r2SCAN meta-GGA predicts that YMg2Si2 (C2/m) has an electron-phonon coupling parameter of 0.422 and an electron mean free path λ (300 K) of 7.801 nm.